Simulation summary

Y₂Sc₂BiSb (I4mm) by r2SCAN+rVV10 -> CIE 1976 lightness 64, CIE a* 3, b* (CIELAB color) -9, C* 9
Y2Zn2Al (Cmmm) by r²SCAN -> CIE 1976 lightness 74, CIE a* 4, b* (CIELAB color) -3, C* 5